Simulation summary

Sc6Ti2N7 in Fm-3m, element: Ti by r2SCAN, harmonic => lowest optical phonon at Γ (negative if imaginary) by r2SCAN 178 cm⁻¹, highest phonon at Γ without the LO shift by r2SCAN 627 cm⁻¹, lowest phonon among the waves that double the cell (negative if imaginary) by r2SCAN 145 cm⁻¹, most imaginary phonon (negative, or 0 if there is none) by r2SCAN 0 cm⁻¹, top of the phonon spectrum by r2SCAN 627 cm⁻¹, mean phonon frequency by r2SCAN 367 cm⁻¹
Cs2Te2 in Pbam by r2SCAN, harmonic => lowest optical phonon at Γ (negative if imaginary) by r2SCAN 26 cm⁻¹, highest phonon at Γ without the LO shift by r2SCAN 173 cm⁻¹, lowest phonon among the waves that double the cell (negative if imaginary) by r2SCAN 18 cm⁻¹, most imaginary phonon (negative, or 0 if there is none) by r2SCAN 0 cm⁻¹, top of the phonon spectrum by r2SCAN 173 cm⁻¹, mean phonon frequency by r2SCAN 64 cm⁻¹